Simulation summary

Task: estimate the r²SCAN+U shifted to the HSE06 gap result for U2O2Cl5 [Cmmm].
Answer: long-wavelength refractive index 2.40, electronic dielectric constant 5.74, real refractive index (589 nm) 1.35, long-wavelength Δn 1.204, birefringence at a wavelength of 589 nm 1.921 and E_onset (direct absorption, α = 1/μm) 1.35 eV

Q: What does r2SCAN give for MgCd₂S₂Te [P3m1, No. 156] (+1.5% (0001) biaxial strain)?
A: The ΔE vs. the undeformed cell is 3.402 meV per atom and the average in-plane stress (tensile positive) is 1.296 GPa.

Task: estimate the r2SCAN result for intermetallic Hf₂Fe₇ [C2/m, No. 12].
Answer: average vacancy-set energy 2.64 eV

Q: What does r²SCAN with HSE06 band edges give for Ni3Al on amorphous SiO2 (remark: a learned potential made the glass; doubtful)?
A: The φ_Bp is 4.858 eV.

Q: What does EV93 give for nickel-site lithium (Li_Ni) in intermetallic Fe₂Co₃Pt₂Ni [C2, No. 5] (1 in every 4 substituted)?
A: The density of states within about 0.4 eV of the Fermi energy is 0.852 states/eV per atom, the near-E_F spin polarization is -57.17 %, the total magnetic moment per cell is 48.04 μ_B and the maximum local spin moment is 2.905 μ_B.

Task: estimate the r²SCAN+rVV10 result for amorphous In62Mg16Zn14Sn8 oxide (remark: a learned potential made the glass).
Answer: volumetric mass density 6.272 g/cc, Young's modulus E 107.706 GPa, mean coordination of the cations 5.331, average bond length 2.117 Å and E_form -1.896 eV/atom

Task: estimate the r2SCAN result for PtGe4 [P4/nbm].
Answer: density of states at the Fermi level with spin-orbit coupling 0.36 per eV per atom

Task: estimate the r²SCAN+rVV10 result for zirconium yttrium hafnium oxide glass (Y/(Zr+Y+Hf) = 0.21, Hf/(Zr+Y+Hf) = 0.09) (remark: a learned potential made the glass).
Answer: density d 5.80 g/cc

Task: estimate the HSE06+D3(BJ) result for VSTe [R-3m, No. 166] (remark: doubtful).
Answer: net magnetic moment μ 0.56 Bohr magnetons per atom

Task: estimate the DD-r²SCANH with spin-orbit coupling result for MgZnAl2GeTe3 [Pc].
Answer: calculated energy gap 2.05 eV

Q: What does r2SCAN give for EuRhAl₄Si₂ (europium rhodium aluminum silicide) [P4/mmm, No. 123]?
A: The logarithmic volume derivative of the magnetic moment is -0.04 and the bulk modulus of elasticity is 99.0 GPa.

Q: What does r2SCAN give for Ba₂Mg₁₂Ge₇ (barium magnesium germanide) [P-3, No. 147]?
A: The Mg–Ge nearest-neighbor distance is 2.67 Å and the Ba–Ge nearest-neighbor distance is 3.47 Å.